Calculated properties

| formula | space group | method | result |
|---|---|---|---|
| VFe14Al | Cmmm | r2SCAN | energy above hull 16 meV/atom; cohesive energy 4.67 eV/atom; states at Fermi level 0.54 per eV per atom; unenhanced Sommerfeld coefficient 20.2 mJ/(mol K²); density 7.49 g/cm³ |
| Nb8Ni | I4/mmm | r2SCAN | energy above hull 38 meV/atom; cohesive energy 6.25 eV/atom; states at Fermi level 0.89 per eV per atom; unenhanced Sommerfeld coefficient 18.90 mJ/(mol K²); density 8.60 g/cm³ |
| PdHBr4 | C2/c | r²SCAN+rVV10 | energy above hull 79 meV/atom; cohesive energy 2.36 eV/atom; states at Fermi level 0.28 per eV per atom; unenhanced Sommerfeld coefficient 4.02 mJ/(mol K²); density 4.26 g/cm³ |
| Rh5In2As | Pbam | r2SCAN | energy above hull 71 meV/atom; cohesive energy 4.74 eV/atom; states at Fermi level 0.74 per eV per atom; unenhanced Sommerfeld coefficient 13.92 mJ/(mol K²); density 11.11 g/cm³ |
| Ca3MgO | Pm-3m | r2SCAN | energy above hull 84 meV/atom; cohesive energy 3.40 eV/atom; states at Fermi level 0.52 per eV per atom; unenhanced Sommerfeld coefficient 6.15 mJ/(mol K²); density 2.19 g/cm³ |
| CrAm2TaO6 | C2/m | r²SCAN+U | energy above hull 31 meV/atom; states at Fermi level 0.08 per eV per atom; unenhanced Sommerfeld coefficient 1.8 mJ/(mol K²); density 11.06 g/cm³; formation energy with spin-orbit coupling -3.019 eV/atom |
| SrIrGa2 | P6_3/mmc | r2SCAN | energy above hull 34 meV/atom; cohesive energy 4.26 eV/atom; states at Fermi level 0.59 per eV per atom; unenhanced Sommerfeld coefficient 5.60 mJ/(mol K²); density 8.01 g/cm³; formation energy with spin-orbit coupling -0.607 eV/atom |
| MnNiAs6 | C2/m | r2SCAN | energy above hull 30 meV/atom; cohesive energy 3.32 eV/atom; states at Fermi level 0.42 per eV per atom; unenhanced Sommerfeld coefficient 8.00 mJ/(mol K²); density 6.27 g/cm³ |